DFT results

Meep, on r²SCAN with the gap of HSE06 predicts that Cu4Si2SeS5 in P1 has a wire-grid transmittance at 248 nm of 41 %.